Simulation summary

Task: estimate the r²SCAN result for α-SnWO₄.
Answer: cell volume (Z = 4) 328.9 Å³

Task: estimate the TM result for CuRhRuTa (Pmmm, No. 47).
Answer: volume of the unit cell 55.87 Å³, number of formula units Z 1 and volume per atom 13.97 Å³